Computed values

compound; space group; method; remark; result
Y3Rh4Sn4; #71; r²SCAN; -; cell volume (Z = 2) 473.0 Å³
SrRuCoO6; P-31m; PBEsol; -; "cell volume 231.1 Å³; number of formula units Z 2"
K3Na2LiTeO6; #9; r²SCAN; -; cell volume (Z = 4) 742.0 Å³
InGa2BAs3P; #8; MS1; -; "cell volume 338.5 Å³; number of atoms in the cell 16"
defect chalcopyrite mercury indium selenide; -; r²SCAN; -; "cell volume 411.9 Å³; number of atoms in the cell 14; volume per atom 29.42 Å³"
Fe7Co9; Pm-3m; r²SCAN; -; "cell volume (Z = 1) 181.8 Å³; volume per atom 11.36 Å³"
AlB2; P6/mmm; HISS; -; cell volume (Z = 1) 24.94 Å³
YMgSn; I4/mmm; r²SCAN; -; cell volume (12 atoms) 307.3 Å³
NbSi4C2Ge3; #44; HISS; -; "cell volume 323.3 Å³; number of formula units Z 2"
CaScSb; #139; MACE-MPA-0 (machine-learned potential); -; cell volume (Z = 4) 329.6 Å³
Au3Mg; #139; HSE06; -; cell volume (8 atoms) 139.2 Å³
TiHfC2; #186; PET-MAD-S 1.6 (machine-learned potential); -; "cell volume 104.3 Å³; number of formula units Z 2"
Zn2Mg3Te5; #119; PET-OMAD-S+D3(BJ) (machine-learned potential); -; cell volume (20 atoms) 598.8 Å³
Ba3CrHf2O9; #12; r2SCAN+U; -; "cell volume 409.8 Å³; number of atoms in the cell 30; volume per atom 13.66 Å³"
Ba2SnS3; #15; PBEsol; -; "cell volume 707.9 Å³; number of formula units Z 4"
TiGe3N5; #11; r²SCAN; -; "cell volume (36 atoms) 469.1 Å³; volume per atom 13.03 Å³"
CoCu; #221; mBEEF; doubtful: the cell isn't fully relaxed; "cell volume 22.17 Å³; number of atoms in the cell 2"
CaRhSn; #189; r²SCAN; -; "cell volume 192.8 Å³; number of formula units Z 3"
scheelite-type NaLaMo2O8; #82; r²SCAN; -; "cell volume (Z = 2) 331.4 Å³; volume per atom 13.81 Å³"
rutile TiO2; P42/mnm; LDA; -; "cell volume (6 atoms) 60.35 Å³; volume per atom 10.06 Å³"
Pt5Cu; #65; r²SCAN; -; "cell volume (Z = 2) 176.5 Å³; volume per atom 14.71 Å³"
Na2MoCl5F; #8; r²SCAN; -; "cell volume (Z = 2) 408.9 Å³; volume per atom 22.71 Å³"
Ca3In6Bi2Sb; #12; PET-OMat-S (machine-learned potential); -; "cell volume 684.7 Å³; number of atoms in the cell 24"
PdIn; #221; PBE+D3; -; cell volume (2 atoms) 34.62 Å³
Ti3Co3Al2; R32; MACE-MPA-0 (machine-learned potential); -; "cell volume (hexagonal axes) 329.8 Å³; number of formula units Z 3"
CdSiH3F3; #47; PBEsol; -; cell volume (Z = 1) 110.7 Å³
Sr6SnGeO2; #44; SevenNet-l3i5 (machine-learned potential); -; cell volume (20 atoms) 541.7 Å³
Gd3Os; Pnma; r²SCAN; -; "cell volume 437.1 Å³; number of atoms in the cell 16"
RbBiSe2; R-3m; r2SCAN+rVV10; -; cell volume (hexagonal axes, Z = 3) 379.6 Å³
Ga2SeS; #156; MACE-MPA-0+D3(BJ) (machine-learned potential); -; cell volume (8 atoms) 187.1 Å³
YSc3AlN5; #44; PBEsol; -; "cell volume 227.3 Å³; number of formula units Z 2"
L10 PdZn; -; r2SCAN+rVV10; -; "cell volume 27.48 Å³; number of formula units Z 1"